monoclinic BiGaGe2Te5 [Cm]; LAK; computed band gap 0.5 eV
YScTe2 [Imm2]; HSE06; computed band gap 0.0 eV
orthorhombic AgSSb [Pnma]; r2SCAN+rVV10; computed band gap 0.3 eV
triclinic C16H17IN2O3 [P-1]; HSE06; computed band gap 4.2 eV